cubic LaTh [Fd$\bar{3}$m] by PBEsol, quasi-harmonic to first order -> direction-averaged linear CTE at 300 K from PBEsol 10.7 ×10⁻⁶ K⁻¹, DFT-PBEsol average linear TEC in the range 300–1000 K 11.2 ×10⁻⁶ K⁻¹, mode-averaged Grüneisen parameter at 300 K calculated with the PBEsol functional 0.97, α$_{V}$ B$_{T}$ (300 K, PBEsol) 1.32 MPa/K
Zr3As [Pnma] by PBEsol, quasi-harmonic to first order -> direction-averaged linear CTE at 300 K from PBEsol 7.4 ×10⁻⁶ K⁻¹, DFT-PBEsol average linear TEC in the range 300–1000 K 7.9 ×10⁻⁶ K⁻¹, mode-averaged Grüneisen parameter at 300 K calculated with the PBEsol functional 1.37, α$_{V}$ B$_{T}$ (300 K, PBEsol) 2.71 MPa/K